DFT results

CaPb3Br8 [R-3m] | r2SCAN with spin–orbit coupling | VB spin splitting: 0.00 meV | valence-band spin-splitting coefficient α: 0.00 eV Å | conduction-band spin splitting: 0.00 meV | conduction-band spin-splitting coefficient α: 0.00 eV Å
Sr4PbO5 [I4] | r2SCAN with spin–orbit coupling | VB spin splitting: 0.00 meV | conduction-band spin splitting: 11 meV | conduction-band spin-splitting coefficient α: 0.10 eV Å